DFT results

| Compound | Space group | Method | Unit cell volume (Z = 2) [Å³] |
|---|---|---|---|
| C12H10N6 | P-1, triclinic | r²SCAN+rVV10 | 521.9 |